Computed values

Task: estimate the r²SCAN with HSE06 band edges result for a vacant Tl site (VTl) in monoclinic LiTlNd₂Mo₄O₁₆ (C2/c, no. 15) (in the growth environment that most promotes this defect) (remark: further charges may be stable).
Answer: defect formation energy E^f for a mid-gap Fermi level 0.68 eV

Task: estimate the r²SCAN with HSE06 band edges result for substitutional Zr on the La site (ZrLa) in rhombohedral LaGaO₃ (R3̄c, no. 167) (in the growth environment that most promotes this defect) (remark: further charges may be stable).
Answer: defect formation energy E^f for a mid-gap Fermi level 1.37 eV